With vdW-DF-cx, we obtain for tetragonal CGeO$_4$ (I$\bar{4}$) a unit cell volume of 129.2 Å³ and a number of atoms in the cell of 12.
Calculations on HfMoN2 (P-6) with PET-OMat-S (machine-learned potential) yield a unit cell volume of 139.5 Å³ and a number of formula units Z of 3.
Calculations on orthorhombic AgAu$_2$Cu$_5$ (Cmmm) with HSE yield a cell volume V of 226.3 Å³ and a number of atoms in the cell of 16.
With vdW-DF-cx, we obtain for cubic In$_2$La$_6$N (Fm$\bar{3}$m) a conventional cell volume (36 atoms) of 1035 Å³.